First-principles data

formula; symmetry; theory; tuned share of exact exchange at short range [%]; spread of the Wannier function that it's tuned on [Å²]
copper zinc gallium selenide (CuZnGaSe3); #8; an optimally tuned hybrid (PBE-based); 32.0; 2.53